First-principles data

| compound | symmetry | case | functional | frequency at 50% cumulative lattice thermal conductivity [1/cm] | frequency at 90% cumulative lattice thermal conductivity [1/cm] |
|---|---|---|---|---|---|
| sigma-phase AlNb2 | - | calculated at 600 K | r2SCAN | 80 | 130 |
| orthorhombic Ga2Se3 | Imm2 | at 600 K | r2SCAN+rVV10 | 46 | 95 |
| Ruddlesden-Popper Al2La2SrO7 | - | calculated at 600 K | r2SCAN | 102 | 461 |
| stannite CdCu2GeTe4 | - | calculated at 300 K | r2SCAN+rVV10 | 28 | 74 |